Q: What does r²SCAN give for ordered YSc0.5In0.5N2 (Cmmm, No. 65) ((001) in-plane biaxial strain of -1.2%)?
A: The lowest optical phonon at the zone centre (negative if imaginary) is 93.66 cm⁻¹.

Task: estimate the r²SCAN result for Al3 Sr2 (Fdd2, No. 43).
Answer: elastic constant (C11) 61.5 GPa, elastic constant (C12) 34.7 GPa, elastic constant (C13) 15.6 GPa, elastic constant (C22) 65.7 GPa, elastic constant (C23) 24.7 GPa and elastic constant (C33) 73.9 GPa

Task: estimate the r2SCAN+rVV10 with HSE06 band edges result for substitutional Cl on the O site (Cl_O) in thulium oxyiodide (P4/nmm, No. 129) (defect formation energy minimized over growth conditions) (remark: further charges may be stable).
Answer: formation energy with Fermi level in mid gap 1.28 eV

Task: estimate the r2SCAN+rVV10 result for silver iodide-IV.
Answer: electron density of states mass 0.24 m_e, effective density of conduction states at 300 K 2.9e+18 per cm³, distance to the next conduction band 2.58 eV, hole mass 0.74 m_e, hole density of states mass 1.5 m_e and effective density of valence states at 300 K 4.4e+19 per cm³

Task: estimate the r²SCAN result for Al3 As5 In3 P1 (Pm, No. 6).
Answer: lattice constant a 7.163 Å, lattice constant b 4.136 Å and lattice constant c 10.16 Å

Q: What does r²SCAN give for Al1 Mn2 Nb1 (Fm-3m, No. 225)?
A: The plasma frequency is 4.29 eV, the rms Fermi velocity is 3.79 ×10⁵ m/s, the resistivity times mean free path is 10.9 ×10⁻¹⁶ Ω m² and the spin polarisation of current is 14 %.

Task: estimate the r2SCAN with spin–orbit coupling result for ordered Sr0.5Ca1.5Sn (Pmc2_1, No. 26) (remark: The undoped crystal's own electrons and holes change the coefficient by 10 μV/K or more up to 10¹⁸ per cm³ at 600 K and up to 10¹⁹ at 900 K, and the second set's often at heavier doping and lower temperature too. Those values, of which some even have their sign reversed, hang on the gap, and on giving electrons and holes the same relaxation time. r2SCAN usually makes a gap too narrow. HSE06 gives these bands a gap of 0.57 eV).
Answer: undoped Seebeck coefficient (a, 300 K) -829 μV/K, undoped Seebeck coefficient (a, 600 K) -473 μV/K, undoped Seebeck coefficient (a, 900 K) -346 μV/K, undoped Seebeck coefficient (b, 300 K) -380 μV/K, undoped Seebeck coefficient (b, 600 K) -304 μV/K and undoped Seebeck coefficient (b, 900 K) -278 μV/K

Q: What does HSE give for interstitial S (S_i) in Ag1 K2 S4 Sb1 (Pnn2, No. 34)?
A: The transition level above valence band (+1/0) is 0.16 eV and the transition level below conduction band (+1/0) is 2.04 eV.